We ran EAM (force field) on ZrPtNi3Pd in No. 8 (Cm configuration, 33% heteroatomic pairs) and found that its relative energy E_rel (reference: R3m ordering) is -10.84 meV atom⁻¹.